Ba3Zn2Ga (C2/c) by r²SCAN → unit cell volume 827.3 Å³, number of formula units Z 4